We ran r²SCAN+rVV10 shifted to the HSE06 gap on ordered K0.375Na0.625Cl in No. 166 and found that its direct absorption onset at α = 1 μm⁻¹ is 6.47 eV, its theoretical E_onset − E_g is 0.02 eV, its direct absorption onset at α = 10 μm⁻¹ is 7.17 eV, its absorption coefficient at 589 nm from direct transitions is 0.00 per μm and its theoretical maximum power conversion efficiency of a 0.5 μm thick solar cell from direct absorption is 0.0 %. When indium gallium germanide (In2Ga2Ge) in No. 127 is calculated with r2SCAN, the EFG V_zz (In) is 5.43 ×10²¹ V/m², the quadrupole asymmetry parameter for indium is 0.27, the magnitude of the In quadrupole coupling constant is 101 MHz, the highest In NQR frequency is 16.8 MHz, the EFG V_zz (Ga) is 3.76 ×10²¹ V/m² and the quadrupole asymmetry parameter for gallium is 0.75. We ran PBEsol on Ga4Al3PAs6 in R3m and found that its electron effective mass m* is 0.06 m0. We ran r2SCAN on lanthanum platinum oxide (La6PtO12) in No. 148 and found that its La-projected ⟨ω_ph⟩ is 135 cm-1, its Pt-projected ⟨ω_ph⟩ is 187 cm-1 and its O-projected ⟨ω_ph⟩ is 354 cm-1. We ran r²SCAN+rVV10 on FrAuPo in No. 51 and found that its per-atom electron population of the occupied Au(5d) states is 9.7, its occupied Au 5d band centre relative to the VBM is -3.59 eV, its per-atom electron population of the occupied Po(6p) states is 4.7 and its occupied Po 6p band centre relative to the VBM is -1.79 eV. We ran r2SCAN on YZn2SbO6 in No. 146 and found that its average volume per atom is 11.9 Å3/atom. We ran r²SCAN+SOC on Y4SbAsSe2 in P2/m and found that its mean density of states in a window of roughly ±0.4 eV centred on E_F is 0.336 states/eV per atom. When LaScPd6 intermetallic in No. 123 is calculated with r2SCAN, the EFG V_zz (La) is -1.84 ×10²¹ V/m², the quadrupole asymmetry parameter for lanthanum is 0.00, the magnitude of the La quadrupole coupling constant is 9.16 MHz, the highest La NQR frequency is 1.96 MHz, the EFG V_zz (Sc) is -0.14 ×10²¹ V/m² and the quadrupole asymmetry parameter for scandium is 0.00. When Ag5AsSe4Cl2 in Amm2 is calculated with r²SCAN+rVV10, the E_hull is 11 meV per atom, the cohesive energy E_c is 2.99 eV per atom and the crystal density is 5.90 g/cc. We ran r²SCAN+U on indium vanadium oxide (In3VO6) in No. 148 and found that its volume magnetization μ_0M is 0.19 T. When LaAu3In intermetallic in No. 63 is calculated with r2SCAN, the magnitude of the In quadrupole coupling constant is 174 MHz and the highest In NQR frequency is 29.0 MHz. When LaCoNiAs2 in P4/nmm is calculated with r2SCAN, the 450 nm reflectance is 43 %, the 550 nm reflectance is 46 %, the 633 nm reflectance is 43 % and the 650 nm reflectance is 43 %.